First-principles data

crystal  symmetry  theory  result
NbFePt₃  #15  r²SCAN  ρλ figure of merit along the worst transport axis 23.2 ×10⁻¹⁶ Ω m²; charge-current spin polarization Pj -17 %
YAu₈Ga₂  #12  r²SCAN  ρλ figure of merit along the worst transport axis 27.2 ×10⁻¹⁶ Ω m²
ScTiSnN  #186  r²SCAN  ρλ figure of merit along the worst transport axis 33.1 ×10⁻¹⁶ Ω m²
palladium diselenide (PdSe₂)  #58  r²SCAN  ρλ figure of merit along the worst transport axis 17.0 ×10⁻¹⁶ Ω m²
CoRu  #51  r²SCAN  ρλ figure of merit along the worst transport axis 9.66 ×10⁻¹⁶ Ω m²
Ag₅Bi₂O₆  #162  r²SCAN  ρλ figure of merit along the worst transport axis 53.2 ×10⁻¹⁶ Ω m²; charge-current spin polarization Pj -21 %
VNiRhIr  #47  r²SCAN  ρλ figure of merit along the worst transport axis 12.9 ×10⁻¹⁶ Ω m²; charge-current spin polarization Pj -37 %
WCo₅Pt₆  #65  r²SCAN  ρλ figure of merit along the worst transport axis 15.9 ×10⁻¹⁶ Ω m²; charge-current spin polarization Pj 21 %